First-principles data

* LiTcO4 (space group Cmcm): r²SCAN average surface energy γ_avg of the Wulff particle 0.22 J/m², Wulff area fraction of the main facet family 40 %, flatness of the equilibrium crystal habit 1.55, elongation of the Wulff shape 1.12, sphericity of the Wulff shape 0.89, E_f of a 5 nm nanoparticle -1.762 eV per atom
* La2PdPt3Sn4 (space group P-4m2): r²SCAN DOS at EF 0.51 per eV per atom
* NaGe2N3 (space group Cmc21): r²SCAN Fröhlich αe 0.73, Fröhlich polaron binding energy for electrons 60.3 meV, Fröhlich polaron mass for electrons 0.321 m_e, Fröhlich coupling constant for holes 2.26, hole Fröhlich polaron binding energy E_pol 190.8 meV, electronic dielectric constant used for the polaron calculation 4.67
* Sr2MgNi3Sn4 (space group P-4m2): r²SCAN spectral extent of optical hyperbolicity 0.00 eV, average imaginary part of the interband relative permittivity (800–2500 nm) 27
* Co3(PO4)4 (space group P21/c): r²SCAN+U Bader partial charge averaged over Co sites 1.89 e, Bader partial charge averaged over P sites 3.89 e, Bader partial charge averaged over O sites -1.33 e
* BaAg2SnSe3S (space group P1), holes: r²SCAN + spin-orbit coupling (remark: The undoped crystal's own electrons and holes change the coefficient by 10 μV/K or more up to 10¹⁸ per cm³ at 600 K and up to 10¹⁹ at 900 K, and the second set's often at heavier doping and lower temperature too. Those values hang on the gap, and on giving electrons and holes the same relaxation time. r2SCAN usually makes a gap too narrow. HSE06 gives these bands a gap of 0.98 eV) absolute Seebeck coefficient S(T = 300 K) at doping level N = 1e+18 cm⁻³ 382 μV K⁻¹, absolute Seebeck coefficient S(T = 300 K) at doping level N = 1e+19 cm⁻³ 194 μV K⁻¹, absolute Seebeck coefficient S(T = 300 K) at doping level N = 1e+20 cm⁻³ 61 μV K⁻¹
* Fm-3m ScS(100) on Fm-3m Cu(100): r²SCAN+rVV10 work of separation W_sep 1.56 J/m², shortest interatomic distance across the interface 2.86 angstrom, contact potential difference -1.76 eV
* Sr2Pt4CuGe3 (space group P-4m2): r²SCAN plasma frequency 4.50 eV, rms Fermi velocity ⟨v_F²⟩^(1/2) 5.60 ×10⁵ m/s, ρ0 × λ 14.0 ×10⁻¹⁶ Ω m², lowest free-carrier plasma energy 3.33 eV, highest plasma frequency ωp in any direction 4.99 eV, resistivity × MFP along the best axis 11.4 ×10⁻¹⁶ Ω m²
* PbLa2Cl8 (space group C2/m): r²SCAN shifted to the HSE06 gap + spin-orbit coupling principal refractive index at 589 nm (31° from a) 2.03, 589 nm refractive index for polarization 13° off the c-axis 2.11, refractive index for 589 nm light polarised parallel to the b-axis 2.11
* RbMgHgBr5 (space group C2/c): r²SCAN+rVV10 energy above the convex hull 48 meV per atom, cohesion energy 2.67 eV per atom, density ρ 4.57 g cm⁻³, E_form (SOC) -1.314 eV per atom
* Ag2HgGeSe2S2 (space group C2): r²SCAN+rVV10 B/G 3.16, speed of longitudinal sound waves 3.07 km s⁻¹, transverse sound velocity 1.45 km s⁻¹, average elastic wave velocity vm 1.63 km s⁻¹, Debye temperature θD 168 K, κ_min 0.40 W m-1 K-1
* Sr3W5N12 (space group Ia-3d): r²SCAN + spin-orbit coupling VB spin splitting 0.00 meV, valence-band spin-splitting coefficient α 0.00 eV Å, spin splitting of the conduction band 0.00 meV, k-linear conduction-band spin-splitting coefficient 0.00 eV Å
* Y3ZnAl2 (103) surface (space group P4/mmm), outermost layer Y3ZnAl2, subsurface Y3ZnAl2: r²SCAN isotropic surface stress f (tensile positive) 1.1 N/m
* Ti2RhPt9 (space group P4/mmm): r²SCAN 3d-projected local density of states at the Fermi level per eV per titanium atom 0.48, 4d-projected local density of states at the Fermi level per eV per rhodium atom 2.23, 5d-projected local density of states at the Fermi level per eV per platinum atom 0.77
* Tl2BiPuSe4 (space group P2/m): r²SCAN+rVV10 shifted to the HSE06 gap refractive index extrapolated to infinite wavelength 3.28, electronic dielectric constant 10.8, index of refraction at 589 nm 4.09, zero-frequency electronic birefringence Δn(0) 0.100, birefringence at 589 nm 0.134, photon energy at which the direct absorption coefficient reaches 1 μm⁻¹ 1.63 eV
* Cs6H4IBr (space group C2/m): optB88-vdW computed band-gap energy 2.7 eV
* MgZnS2 (space group P-4m2), S on Zn's site: r²SCAN with HSE06 band edges unpaired electron count at charge +2 0.00, unpaired electron count at charge +1 1, unpaired electron count at charge 0 0.00, unpaired electron count at charge -1 1, unpaired electron count at charge -2 0.00
* PrRhO3 (space group Pnma), at 300 K: r²SCAN intragrain lattice thermal conductivity along a for a grain size of 100 nm 5.4 W m-1 K-1, intragrain lattice thermal conductivity along b for a grain size of 100 nm 4.8 W m-1 K-1, phonon thermal conductivity in the c direction inside one 100 nm grain 4.8 W m-1 K-1
* TiAlGe (space group Cmcm): r²SCAN incompressibility 118 GPa
* K2CrSnF6 (space group C2/m): r²SCAN+U avg. spin mag. moment per Cr (own + induced) 4 μ_B
* MnFeNiSn (space group F-43m): r²SCAN (remark: metallic, and in good metals electrons carry most of the heat) B/G 2.03, speed of longitudinal sound waves 5.23 km s⁻¹, transverse sound velocity 2.85 km s⁻¹, average elastic wave velocity vm 3.18 km s⁻¹, Debye temperature θD 395 K, κ_min 1.1 W m-1 K-1
* non-crystalline 60.3SnO2-28.2In2O3-11.5WO3 (mol%): r²SCAN+rVV10 (remark: a learned potential made the glass; this method failed its lab check; its conductivities tend to be low) thermal conductivity (Allen-Feldman, 600 K) 0.850 W m-1 K-1
* LaPtGe (space group P-6m2): r²SCAN nearest-neighbour Pt–Ge distance 2.51 angstrom, nearest-neighbour La–Pt distance 3.28 angstrom
* TiN(100) (Fm-3m)/ZnS(110) (F-43m): r²SCAN+rVV10 (remark: this method failed a lab check: work of separation) work of separation W_sep 0.616 J/m²